Simulation summary

HSE06 run on Zn2ZrTiSn2O10 (Cm) finished: conventional cell volume = 409.6 Å³, number of atoms in the cell = 32
PET-OMAD-S (machine-learned potential) run on orthorhombic PdV2 (Fmmm, no. 69) finished: conventional cell volume (Z = 4) = 161.3 Å³
HSE06 run on monoclinic AlMgLaLiN3 (C2/m, no. 12) finished: conventional cell volume = 360.9 Å³, number of atoms in the cell = 28
r2SCAN run on cubic SRO (remark: doubtful) finished: conventional cell volume (5 atoms) = 61.12 Å³
r2SCAN run on rhombohedral BiAg2LiCl6 (R3, no. 146) finished: conventional cell volume (hexagonal axes) = 729.7 Å³, number of formula units Z = 3
PBE run on trigonal Pb2BrF3 (P-3m1, no. 164) finished: conventional cell volume (Z = 1) = 120.0 Å³
optB88-vdW run on Al6N4PAs (P3m1) finished: conventional cell volume (12 atoms) = 168.5 Å³
SevenNet-l3i5 (machine-learned potential) run on orthorhombic MoTi (Cmmm, no. 65) finished: conventional cell volume (Z = 2) = 64.38 Å³
SevenNet-0 (machine-learned potential) run on cubic Al4As3P (Pm-3m, no. 221) finished: conventional cell volume = 144.4 Å³, number of atoms in the cell = 8
LDA run on rock-salt plutonium monoantimonide finished: conventional cell volume = 225.7 Å³, number of formula units Z = 4
r2SCAN run on RbSnAs (P3m1) finished: conventional cell volume (Z = 1) = 101.7 Å³
r2SCAN run on monoclinic Zn2Au4Pu3 (C2/m, no. 12) finished: conventional cell volume = 386.8 Å³, number of atoms in the cell = 18
PET-OMat-S (machine-learned potential) run on CuIn3 (P63/mmc) finished: conventional cell volume = 188.6 Å³, number of atoms in the cell = 8
r²SCAN+rVV10 run on monoclinic NbAuI6 (Cc, no. 9) finished: conventional cell volume = 1183 Å³, number of atoms in the cell = 32
PET-OMat-S (machine-learned potential) run on tetragonal Al3CdNi12 (P4/mmm, no. 123) finished: conventional cell volume = 186.6 Å³, number of formula units Z = 1
PBEsol run on ScAl3BN5 (R3m) finished: conventional cell volume (hexagonal axes) = 308.7 Å³, number of atoms in the cell = 30